Computed values

We ran DD-RSH-CAM with spin-orbit coupling on KCu2NbSe4 (Ama2) and found that its theoretical band gap is 2.72 eV.
When Sc2CoNi (P4/mmm, tetragonal) is calculated with r2SCAN, the theoretical band gap is 0.00 eV.
We ran r²SCAN with HSE06 band edges on a praseodymium vacancy in LiPrO2 (P21/c, monoclinic) (in the growth regime where the defect forms most readily) (remark: further charges may be stable) and found that its formation energy with Fermi level at valence band top (charge +1) is 4.02 eV, its formation energy with Fermi level at valence band top (charge 0) is 5.06 eV, its formation energy with Fermi level at valence band top (charge -1) is 5.76 eV, its formation energy with Fermi level at valence band top (charge -2) is 6.50 eV and its formation energy with Fermi level at valence band top (charge -3) is 8.00 eV.
When Rb2LiPuCl6 (Fm-3m, cubic) is calculated with r²SCAN+rVV10 shifted to the HSE06 gap, the onset of direct absorption at 10 per μm is 6.28 eV, the direct absorption at 589 nm is 0.00 per μm and the efficiency of an ideal solar cell 0.5 μm thick by direct absorption is 0.0 %.
When Y8CN3 (R-3m, rhombohedral) is calculated with r²SCAN+rVV10, the bulk modulus is 78 GPa.
We ran r2SCAN on Pt2CuZn8 (Immm, orthorhombic) and found that its volume is 14.4 Å³ per atom.
We ran r2SCAN on NaCd2Zn2P3 (R-3m, rhombohedral) (temp. 300 K) and found that its lattice thermal conductivity within one 100 nm grain (a) is 3.2 W/(m K), its lattice thermal conductivity within one 100 nm grain (b) is 3.2 W/(m K) and its lattice thermal conductivity within one 100 nm grain (c) is 0.61 W/(m K).
We ran r2SCAN on AuZn (P213) and found that its mean Bader basin volume (Au) is 20.0 Å³ and its mean Bader basin volume (Zn) is 11.7 Å³.
We ran r2SCAN on HfTi2Pd2 (I4/mmm, tetragonal) and found that its interband ε2 (3 eV) is 7.7 and its interband ε2 (5 eV) is 11.
When MoVCu2Ge4 (P4mm) is calculated with PBEsol (remark: without LO-TO splitting), the highest zone-center phonon frequency is 284 cm⁻¹.
When Sc2PdZn16 (R3m, rhombohedral) is calculated with r2SCAN, the states at the Fermi level per eV per atom of its element (Sc 3d) is 1.23, the states at the Fermi level per eV per atom of its element (Pd 4d) is 0.17 and the states at the Fermi level per eV per atom of its element (Zn 3d) is 0.008.
When Rb5PTe (P4/mmm, tetragonal) is calculated with r²SCAN + SOC, the valence spin splitting is 0.00 meV, the valence spin splitting coefficient α is 0.00 eV Å, the conduction spin splitting is 0.00 meV and the conduction spin splitting coefficient α is 0.00 eV Å.
We ran r2SCAN on La5Sn3 (P63/mcm, hexagonal) and found that its electrons outside the atoms per formula unit is 0.04.
We ran LAK on FrLaS2 (P63/mmc, hexagonal) and found that its hole mass (harmonic mean over directions) is 1.080 m_e.
When Sr2SiH8 (C2/m, monoclinic) is calculated with MS2 (remark: doubtful: it includes the strain energy of another functional's geometry), the formation energy is -0.33 eV per atom.
We ran r²SCAN+rVV10 on the 193Ir Mössbauer effect in Pd2IrTe6 (C2/m, monoclinic) and found that its isomer shift against Ir metal (Ir) is -0.55 mm/s.
When WFeP2 (P63/mmc, hexagonal) is calculated with r2SCAN, the formation energy is -0.41 eV per atom.
We ran r2SCAN on Hf2GaAl6 (C2/m) and found that its reflectance (450 nm) is 62 %, its reflectance (550 nm) is 62 %, its reflectance (633 nm) is 61 % and its reflectance (650 nm) is 61 %.
We ran r2SCAN on Cr6GaAs (R-3) and found that its largest spin moment within a sphere is 2.98 μB.
When Na3Sr3SbP2 (P-62m) is calculated with r²SCAN+rVV10, the electron density of states mass is 0.35 m_e, the effective density of conduction states at 300 K is 5.3e+18 per cm³, the distance to the next conduction band is 0.45 eV, the hole mass is 0.62 m_e, the hole density of states mass is 1.0 m_e and the effective density of valence states at 300 K is 2.5e+19 per cm³.
When the (11-20) surface of BaSrAs2 (P-62m) (ending in half a plane of Sr over 2 Sr, from the bulk band edges) is calculated with r²SCAN+rVV10, the surface ionization energy is 2.65 eV.
We ran SevenNet-0 (machine-learned potential) on Mn2PtNi9 (P-3m1, trigonal) (remark: without LO-TO splitting) and found that its highest zone-center phonon frequency is 271 cm⁻¹.
We ran r²SCAN with HSE06 band edges on interstitial Al in Al2Se3 (Cc) (remark: further charges may be stable) and found that its transition level above valence band (+3/+1) is 1.28 eV, its transition level below conduction band (+3/+1) is 1.61 eV, its transition level above valence band (+1/-1) is 2.35 eV, its transition level below conduction band (+1/-1) is 0.54 eV, its transition level above valence band (-1/-3) is 2.80 eV and its transition level below conduction band (-1/-3) is 0.09 eV.
When HgSnSeTe (P63mc) (at 4.5 GPa) is calculated with LAK (remark: doubtful: so small a gap may close between the k-points), the onset of strong absorption (10 per μm) is 1.556 eV, the reflectance at 589 nm is 39.63 %, the refractive index at 589 nm is 3.810, the extinction coefficient at 589 nm is 1.452, the refractive index at 193 nm is 1.632 and the extinction coefficient at 193 nm is 2.165.